Calculated properties

compound	symmetry	functional	result
RuPdSb	F-43m	AM05	cell volume (12 atoms) 217.0 Å³
ZnCd3Se4	I-42m, no. 121	CHGNet 0.3.0+D3(BJ) (machine-learned potential)	cell volume 401.0 Å³; number of atoms in the cell 16
MgRuGa	Cmcm	PBEsol	cell volume (Z = 4) 185.8 Å³
Sc3Sn3Si2	P-62m	r²SCAN	cell volume 169.0 Å³; number of atoms in the cell 8
Sr4Zr2TiO8Se2	Pc, no. 7	r²SCAN	cell volume (Z = 2) 551.1 Å³
WSi2	Fmmm, no. 69	PET-OMat-S (machine-learned potential)	cell volume 164.1 Å³; number of atoms in the cell 12
Cr3Ti2CN4	R-3m, no. 166	r²SCAN	cell volume (hexagonal axes) 278.1 Å³; number of atoms in the cell 30
Bi4SiGeO10	Cm	MACE-MPA-0 (machine-learned potential)	cell volume 478.3 Å³; number of formula units Z 2; volume per atom 14.95 Å³
FePd3Ni3Al	P-4m2, no. 115	EAM (force field)	cell volume (8 atoms) 107.1 Å³
NbRe	Cmme, no. 67	MACE-MPA-0 (machine-learned potential)	cell volume (8 atoms) 130.7 Å³
TaNiAs	Pnma	r²SCAN	cell volume 168.4 Å³; number of atoms in the cell 12; volume per atom 14.03 Å³
MgCu2Se2	P-4m2, no. 115	PBEsol	cell volume 95.83 Å³; number of atoms in the cell 5; volume per atom 19.17 Å³